When fcc Cs is calculated with AM05, the unit cell volume (4 atoms) is 471.9 Å³.
We ran r2SCAN on Ag₆Al (R3̄) and found that its unit cell volume (hexagonal axes) is 355.9 Å³ and its number of formula units Z is 3.
We ran LDA on InGaMgO4 (R3m) and found that its unit cell volume (hexagonal axes) is 241.9 Å³ and its number of formula units Z is 3.
We ran SevenNet-0 (machine-learned potential) on SrCaPt₂Ga (Imm2) and found that its unit cell volume (Z = 2) is 228.3 Å³ and its volume per atom is 22.83 Å³.
When TaPd₂ (I4/mmm) is calculated with r2SCAN, the unit cell volume (Z = 2) is 94.70 Å³ and the volume per atom is 15.78 Å³.
We ran MACE-MPA-0 (machine-learned potential) on Sc₂SbAs (R3̄m) and found that its unit cell volume (hexagonal axes) is 276.0 Å³ and its number of formula units Z is 3.
We ran PBEsol on ZnInAlSeS₃ (P1) and found that its unit cell volume (Z = 1) is 160.1 Å³.
When ZnThSnBr₈ (I4̄) is calculated with r2SCAN, the unit cell volume is 693.0 Å³ and the number of atoms in the cell is 22.
We ran PET-OMAD-S (machine-learned potential) on Al₄PN₃ (P4̄3m) and found that its unit cell volume (Z = 1) is 101.2 Å³ and its volume per atom is 12.65 Å³.
When HfMoO4 (I41/amd) is calculated with HSE06, the unit cell volume is 246.9 Å³ and the number of atoms in the cell is 24.
We ran r2SCAN on In2CN2O2 (P63/mmc) and found that its unit cell volume (Z = 2) is 174.7 Å³.
We ran r2SCAN on SnSi₅As₈ (Pm) and found that its unit cell volume is 336.3 Å³ and its number of formula units Z is 1.